r2SCAN predicts that Sr2RhHfO6 (Fm-3m) has an interband imaginary permittivity ε″ at 0.5 eV of 1.0, an interband imaginary permittivity ε″ at 0.75 eV of 0.20, an interband imaginary permittivity ε″ at 1 eV of 0.06, an interband imaginary permittivity ε″ at 1.25 eV of 0.01, an interband imaginary permittivity ε″ at 1.5 eV of 0.02 and an interband imaginary permittivity ε″ at 2 eV of 0.30.

r2SCAN+rVV10 gives SrAg₃Bi₂ (No. 12) an interband imaginary permittivity ε″ at 3 eV of 16 and an interband imaginary permittivity ε″ at 5 eV of 5.2.

r2SCAN gives La₂Pd₄GaAl₃ (No. 115) an interband imaginary permittivity ε″ at 3 eV of 5.4 and an interband imaginary permittivity ε″ at 5 eV of 6.1.

r2SCAN gives Ba₂RhIrSn₄ (No. 38) an interband imaginary permittivity ε″ at 3 eV of 11 and an interband imaginary permittivity ε″ at 5 eV of 7.1.